Calculated properties

Q: What does GGA-PBEsol give for MnIr3 (Pm-3m) (remark: other calculations of this phase find no net moment)?
A: The total magnetic moment per formula unit is 1.92 μB.

Q: What does GGA-PBE give for PdSn4 (Ccce)?
A: The net moment is 0.00 μB/formula unit.

Q: What does r²SCAN give for WCoNi2 (I-4m2)?
A: The magnetic moment per formula unit is 0.00 μB.

Q: What does r2SCAN+U give for V5O12 (C2)?
A: The total spin moment per formula unit is 0.00 μB.

Q: What does r²SCAN give for BaAl2O4 (I-4)?
A: The total magnetic moment is 0.00 μB/formula unit.

Q: What does r²SCAN give for Ba2Zr6N9 (P-31m)?
A: The total spin moment is 0.00 μB/formula unit.

Q: What does r2SCAN+U give for VO (Pmmn)?
A: The net magnetic moment is 0.00 μB per formula unit.

Q: What does r2SCAN+rVV10 give for Na4CeNp3Te8 (R-3m)?
A: The net magnetic moment is 13.00 μB per formula unit.

Task: estimate the HISS result for Ta2MnPt9 (P4/mmm) (remark: other calculations of this phase find no net moment).
Answer: total spin moment 5.01 μB per formula unit

Task: estimate the r2SCAN+rVV10 result for NdAsSe (Pnma) (remark: 4f moments left out).
Answer: magnetic moment per formula unit 0.00 μB

Q: What does r²SCAN give for ScInF6 (R-3)?
A: The total magnetic moment per formula unit is 0.00 μB.

Q: What does r²SCAN give for CuBS2 (P-4m2)?
A: The total magnetic moment is 0.00 μB/formula unit.

Q: What does r2SCAN+D3 give for Ti5Si3 (P63/mcm)?
A: The magnetic moment per formula unit is 0.00 μB.

Task: estimate the DFT-LDA result for cattierite (CoS2).
Answer: net moment 0.00 μB/formula unit

Task: estimate the HSE06+D3 result for CaH2 (Fm-3m).
Answer: magnetic moment 0.00 μB per formula unit

Q: What does r2SCAN+U give for Cu2TiO5 (Cmcm)?
A: The total magnetic moment per formula unit is 0.00 μB.

Q: What does r2SCAN+U give for Rb3PbMn2F9 (P-3m1)?
A: The total spin moment is 0.00 μB per formula unit.

Task: estimate the r2SCAN+rVV10 result for 1T'''-MoS2.
Answer: magnetic moment per formula unit 0.00 μB

Q: What does r2SCAN+rVV10 give for Nowotny–Juza LiCdAs?
A: The total magnetic moment is 0.00 μB per formula unit.

Q: What does DFT-LDA give for Cr2Pt3 (I4/mmm) (remark: doubtful)?
A: The net magnetic moment is 0.00 μB per formula unit.

Task: estimate the optB86b-vdW result for CuAuCl2 (C2/c).
Answer: magnetic moment 0.00 μB/formula unit

Q: What does r2SCAN+rVV10 give for MgMn2N2 (C2/m)?
A: The net magnetic moment is 0.00 μB per formula unit.

Q: What does HSE give for CuMn2NbO6 (R3) (remark: another spin order may be lower)?
A: The magnetic moment per formula unit is 2.0 μB.

Q: What does DFT-LDA give for K2HfRuO6 (Fm-3m)?
A: The total spin moment is 0.00 μB per formula unit.

Task: estimate the r2SCAN+rVV10 result for AlB2-type CrB2 (remark: other calculations of this phase find no net moment).
Answer: net moment per formula unit 2.00 μB

Task: estimate the r²SCAN result for KFeNiP2 (P4/nmm).
Answer: total magnetic moment 0.00 μB per formula unit

Task: estimate the r2SCANh result for WCl4 (C2/m).
Answer: total magnetic moment 0.00 μB per formula unit

Q: What does r²SCAN give for LuU2SbO4 (P4/mmm)?
A: The total spin moment is 0.00 μB/formula unit.

Task: estimate the r²SCAN result for Zr5Bi (P-62m).
Answer: total spin moment per formula unit 0.1 μB

Q: What does r²SCAN give for LaY2Co4Pb2 (C2/m) (remark: another spin order may be lower)?
A: The magnetic moment is 4.27 μB per formula unit.

Q: What does GGA-PBE give for Ti3Re3BeSi2 (P-62m)?
A: The total magnetic moment is 0.00 μB per formula unit.

Q: What does r2SCAN+U give for ThV2O6 (C2/m)?
A: The total magnetic moment is 2.00 μB/formula unit.